First-principles data

| crystal | symmetry | system | functional | remark | result |
|---|---|---|---|---|---|
| TaVWMo | F-43m | - | r2SCAN | - | volume-normalized absorption cross section of a small nanosphere in water (400–700 nm) 11 μm²/μm³; volume-normalized absorption cross section of a small nanosphere in water (700–1350 nm) 4.8 μm²/μm³ |
| monoclinic In4P6N12S | Cm, No. 8 | mobile holes (h⁺) | HSE06 + spin-orbit coupling | - | Seebeck coefficient (1e+18 cm⁻³ doping, 600 K) 700 uV/K; Seebeck coefficient (1e+19 cm⁻³ doping, 600 K) 502 uV/K; Seebeck coefficient (1e+20 cm⁻³ doping, 600 K) 304 uV/K; Seebeck coefficient (1e+21 cm⁻³ doping, 600 K) 112 uV/K |
| Zn2P2S6 | C2/m | - | r2SCAN+rVV10 | - | bulk modulus 36 GPa |
| hexagonal TaAuCu | P-6m2, No. 187 | - | r2SCAN | - | calculated band gap 0.00 eV |
| orthorhombic WCrCoIr | Pmmm, No. 47 | - | r2SCAN | - | unscreened free-carrier plasma energy ħω_p 5.39 eV; smallest principal value of unscreened ħω_p 5.02 eV; lowest plasmon energy 15.44 eV; solar absorptance of an opaque sample 36 %; T_lum (film thickness 10 nm) 9 %; spectral width of the hyperbolic regime 0.00 eV |
| Sb2S0.75Se2.25 | Pnma, No. 62 | randomly substituted solid solution | r2SCAN+rVV10 | - | ΔE_mix 4.1 meV/atom; regular-solution interaction parameter 0.036 eV per shared site; calculated density 5.45 g/cm³; deviation from Vegard's law, (V − V_Vegard)/V_Vegard 0.4 % |
| BaCaAuZn | Amm2 | - | r2SCAN | - | elastic tensor component C44 17.0 GPa; elastic tensor component C55 15.8 GPa; elastic tensor component C66 11.7 GPa |
| monoclinic K2Li2CeS4 | C2/m, No. 12 | - | r2SCAN | - | effective hole mass along a direction 4° from the a axis 1.5 m_e; b-axis hole mass m_h,b 3.1 m_e; m_h* (4° from c*) 8.2 m_e |
| rhombohedral ScPt3Ga3 | R-3, No. 148 | - | r2SCAN | - | DOS at the Fermi level (SOC included) 0.26 per eV per atom |
| monoclinic SnPt3Te8 | P2/m, No. 10 | -3% biaxial strain in the (010) plane | TASK | - | calculated band gap 0.00 eV |
| cubic La4N | Pm-3m, No. 221 | - | r2SCAN+rVV10 | - | modulus of rigidity 27.2 GPa; tensile modulus 68.5 GPa; lateral contraction ratio ν 0.26; calculated density 6.65 g/cm³; inverse volume compressibility 47.3 GPa; universal anisotropy 0.02 |
| rhombohedral Ca3Ag2InAl6 | R-3m, No. 166 | - | r2SCAN | - | V/N 20.8 Å3/atom |
| amorphous Hf65Al35 oxide | - | - | r2SCAN | a learned potential made the glass | low-frequency dielectric constant 15.302 |
| orthorhombic RbLi2(NH2)3 | Cmcm, No. 63 | - | r2SCAN+rVV10 | - | slope of E_g versus pressure 124 meV/GPa; calculated dE_g/d ln V -2.87 eV; calculated volume deformation potential of the minimum direct band gap -2.87 eV; inverse volume compressibility 23.1 GPa |
| hexagonal Sr4Nb2O9 | P63/m, No. 176 | antisite niobium on the strontium sublattice, site 2b at 0 0 0 | r2SCAN with HSE06 band edges | - | N_unpaired (q = +3) 0.00; N_unpaired (q = +2) 1; N_unpaired (q = +1) 2; N_unpaired (q = 0) 3; N_unpaired (q = -1) 0.00 |
| orthorhombic ZrS3 | Cmcm, No. 63 | CB electrons | r2SCAN + spin-orbit coupling | - | (S²σ/τ)_max at T = 300 K 6.1 ×10¹⁰ W/(m K² s); (S²σ/τ)_max at T = 600 K 15 ×10¹⁰ W/(m K² s); (S²σ/τ)_max at T = 900 K 36 ×10¹⁰ W/(m K² s) |
| L10 FePt | - | - | PBEsol+DMFT | - | maximum long-time d-shell magnetic moment in the paramagnetic phase 2.550 μ_B; highest instantaneous on-site magnetic moment of the d electrons 2.792 μ_B |
| tetragonal Tl2MnSnS4 | I-42m, No. 121 | - | r2SCAN | - | m_e* 0.37 m_e |
| Co2NiGe | P4/mmm | - | r2SCAN | - | absolute value of the nuclear quadrupole coupling constant of nickel 19.6 MHz; highest NQR transition frequency for Ni 9.79 MHz; main component V_zz of the EFG tensor at Ge -0.48 ×10²¹ V/m²; asymmetry parameter η of the Ge EFG tensor 0.00; absolute value of the nuclear quadrupole coupling constant of germanium 2.27 MHz; highest NQR transition frequency for Ge 0.379 MHz |
| monoclinic double perovskite Sr2CaMoO6 | - | - | r2SCAN+rVV10 | - | calculated density 4.95 g/cm³; energy relative to the most stable decomposition products -27 meV/atom; cohesive energy 5.90 eV per atom |
| Th3PuN6 | P-1 | - | r2SCAN | - | electron DOS mass m_de 15 m_e; effective density of states in the conduction band at 300 K 1.5e+21 cm^-3; energy separation to the next conduction band of the same spin 0.11 eV; hole effective mass m_h* 8.6 m_e; density of states effective mass of holes 6.3 m_e; effective density of states in the valence band at 300 K 4e+20 cm^-3 |
| tetragonal ordered Hf0.5Ti0.5Zn | P4/mmm, No. 123 | - | r2SCAN | - | main component V_zz of the EFG tensor at Hf 2.60 ×10²¹ V/m²; asymmetry parameter η of the Hf EFG tensor 0.00; absolute value of the nuclear quadrupole coupling constant of hafnium 212 MHz; highest NQR transition frequency for Hf 45.4 MHz; main component V_zz of the EFG tensor at Ti 2.79 ×10²¹ V/m²; asymmetry parameter η of the Ti EFG tensor 0.00 |
| monoclinic WMo4Al | C2/m, No. 12 | - | r2SCAN | - | Bader volume averaged over W sites 17.1 Å³; Bader volume averaged over Mo sites 16.5 Å³; Bader volume averaged over Al sites 10.1 Å³ |
| KSe3 | C2 | - | LDA | doubtful: it includes the strain energy of another functional's geometry | formation enthalpy -0.43 eV per atom |
| cubic Nb | Fd-3m, No. 227 | - | r2SCAN | - | d_NN(Nb–Nb) 2.71 Å |
| tetragonal YZr2Rh3 | P4/mmm, No. 123 | - | HSE06 | - | lowest zone-centre optic mode frequency (negative when imaginary) 54.14 1/cm |
| monoclinic TbHo3S6 | P21/m, No. 11 | antisite terbium on the holmium sublattice, site 2e at 0.68 0.25 0.0, in the growth that favours it most | r2SCAN with HSE06 band edges | - | E_form at the VBM (q = +2) 0.36 eV; E_form at the VBM (q = 0) -0.05 eV |
| rhombohedral TlPrTe2 | R-3m, No. 166 | mobile holes (h⁺) | r2SCAN + spin-orbit coupling | The undoped crystal's own electrons and holes change the coefficient by 10 μV/K or more up to 10¹⁸ per cm³ at 900 K, and the second set's often at heavier doping and lower temperature too. Those values hang on the gap, and on giving electrons and holes the same relaxation time. r2SCAN usually makes a gap too narrow. In the DFT code and without spin-orbit coupling, HSE06 gives these bands a gap of 0.95 eV | Seebeck coefficient (1e+18 cm⁻³ doping, 600 K) 382 uV/K; Seebeck coefficient (1e+19 cm⁻³ doping, 600 K) 198 uV/K; Seebeck coefficient (1e+20 cm⁻³ doping, 600 K) 72 uV/K |
| tetragonal Cs3InGa8 | I-4m2, No. 119 | - | r2SCAN shifted to the HSE06 gap | - | RI (long-wavelength limit) 5.03; high-frequency relative permittivity 25.3; index of refraction n for 589 nm light 4.50; static electronic birefringence 0.784; 589 nm birefringence 1.998; energy at which direct absorption first reaches 1 per micrometre 0.77 eV |
| orthorhombic CaBe(CO3)2 | C2221, No. 20 | - | G0W0 with the Bethe-Salpeter equation (from r2SCAN) | estimated for the indirect exciton, with the direct one at 6.85 eV | calculated E_g^opt (G0W0+BSE) 6.71 eV |
| tetragonal Ni2Pd9Pt | P4/mmm, No. 123 | - | r2SCAN | - | formation enthalpy 0.00 eV per atom |
| monoclinic LiInWF6 | C2/c, No. 15 | - | r2SCAN+U shifted to the HSE06 gap | - | calculated absorption onset relative to the band gap 0.07 eV; energy at which direct absorption first reaches 10 per micrometre 4.08 eV; linear absorption coefficient (direct transitions, 589 nm) 0.11 per μm; ideal solar cell efficiency for a 0.5 μm thick absorber with direct absorption only 8.1 % |